Calculated properties

Calculations on TiIrAgCu [F-43m] with hybrid DFT (HSE06) yield a cell volume V (16 atoms) of 234.0 Å³.

With r2SCAN+rVV10, we obtain for Sc3MgPtP5 [P3m1] a cell volume V (80 atoms) of 1462 Å³.

Calculations on Ca3Ga [Fm-3m] with BLYP yield a cell volume V of 502.0 Å³ and a number of formula units Z of 4.

With hybrid DFT (HSE06), we obtain for Ta3FeRh2 [P4/mmm] a cell volume V (6 atoms) of 90.10 Å³ and a volume per atom of 15.02 Å³.

With PET-OMat-S (machine-learned potential), we obtain for indium [R-3m] a cell volume V (hexagonal axes) of 84.17 Å³ and a number of atoms in the cell of 3.

Calculations on Zr4Fe2Ni2Bi3Sb [C2] with r2SCAN+rVV10 yield a cell volume V of 467.2 Å³ and a number of atoms in the cell of 24.

Calculations on CaEr2Fe4Ge4 [Immm] with DFT (r2SCAN) yield a cell volume V (Z = 2) of 387.6 Å³.

With GFN1-xTB (tight binding), we obtain for 1T-niobium disulfide [P-3m1] a cell volume V (Z = 1) of 46.00 Å³ and a volume per atom of 15.33 Å³.